| Crystal | Symmetry | System | Functional | Result |
|---|---|---|---|---|
| trivanadium tetrasulfide (V₃S₄) | #176 | (0001) surface plane, terminated by V₃S₄ over V₃S₄ | r2SCAN meta-GGA | work function 5.08 eV |
| Ba₂BiIrO₆ | #225 | - | r2SCAN meta-GGA | theoretical whole band gap of the insulating spin 2.49 eV |
| EuHfAs₂ | #166 | - | r2SCAN meta-GGA | formation energy -1.41 eV/atom |
| Sr3Pa2PuP6 | C2/m | - | r²SCAN+rVV10 | magnetisation 0.21 T; spin polarisation at Fermi level 56 % |
| Mn2Co | Imma | - | r2SCAN meta-GGA | nearest neighbours (Co–Co) 2.47 Å; nearest neighbours (Mn–Co) 2.50 Å; nearest neighbours (Mn–Mn) 2.53 Å |
| TaNi2Si3 | P-4m2 | - | HSE06 hybrid DFT | volume 14.1 Å³/atom |
| CoPd₄Zn | #123 | - | SCAN+rVV10 | magnetic moment 0.46 μB/atom |
| ZnMn2GeO6 | R3 | at 600 K | r²SCAN+U | cubic forces at classical thermal displacements percent of harmonic 20; four phonon percent of heat carrying phonons scattering 16; tunnelling percent of conductivity 18 |